DFT results

MgGa2SiN4 [I-42m, tetragonal]
functional: DD-r²SCANH with spin-orbit coupling
offset of the lowest direct gap above the band gap computed with DD-r²SCANH: 0.17 eV

ZrSn2O6 [Pnnm]
functional: DD-r²SCANH with spin-orbit coupling
offset of the lowest direct gap above the band gap computed with DD-r²SCANH: 0.00 eV

Na3BiSe3 [Pnma]
functional: DD-r²SCANH with spin-orbit coupling
offset of the lowest direct gap above the band gap computed with DD-r²SCANH: 0.13 eV

CoAl(BO3)2 [P21/c, monoclinic]
functional: DD-r²SCANH
offset of the lowest direct gap above the band gap computed with DD-r²SCANH: 0.14 eV

SrO [I-43d, cubic]
functional: DD-r²SCANH with spin-orbit coupling
offset of the lowest direct gap above the band gap computed with DD-r²SCANH: 0.06 eV

CaGa2S4 [Cccm, orthorhombic]
functional: DD-r²SCANH with spin-orbit coupling
offset of the lowest direct gap above the band gap computed with DD-r²SCANH: 0.12 eV

Mg2SbN3 [C2/m, monoclinic]
functional: DD-r²SCANH with spin-orbit coupling
offset of the lowest direct gap above the band gap computed with DD-r²SCANH: 0.07 eV

Y2Ti3O9 [P212121, orthorhombic]
functional: DD-r²SCANH with spin-orbit coupling
offset of the lowest direct gap above the band gap computed with DD-r²SCANH: 0.03 eV